[GGA-PBE] Fe4AsP in P4mm: cell volume V = 72.49 Å³, number of formula units Z = 1
[r²SCAN] CuScSeS in P3m1: unit-cell volume (Z = 1) = 78.88 Å³
[r2SCAN50] CsRbH2Br3Cl in C2: cell volume V = 506.0 Å³, number of formula units Z = 2, volume per atom = 31.62 Å³
[r²SCAN] ZrNbV3Mo in R3m: volume of the conventional unit cell (hexagonal axes, 18 atoms) = 292.3 Å³
[CHGNet 0.3.0 (machine-learned potential)] manganese silicon nitride in Pna21: conventional cell volume = 177.9 Å³, number of formula units Z = 4
[r2SCAN+rVV10] ZrRuCoP2 in I-4m2: conventional cell volume (Z = 2) = 135.4 Å³
[SevenNet-l3i5 (machine-learned potential)] SnSrHf2O6 in Amm2: unit cell volume = 288.3 Å³, number of atoms in the cell = 20
[r²SCAN] cesium lead fluoride in R3c: conventional cell volume (hexagonal axes) = 662.4 Å³, number of formula units Z = 6
[r²SCAN] SiSn in P63mc: unit cell volume = 108.7 Å³, number of atoms in the cell = 4
[GGA-PBEsol] A15 Zr3Sn in Pm-3n: volume of the conventional unit cell (Z = 2) = 172.3 Å³
[GGA-PBEsol] Fe5Co2 in C2/m: volume of the conventional unit cell (14 atoms) = 153.8 Å³
[GGA-PBEsol] LuNi4Au in F-43m: volume of the unit cell (24 atoms) = 316.2 Å³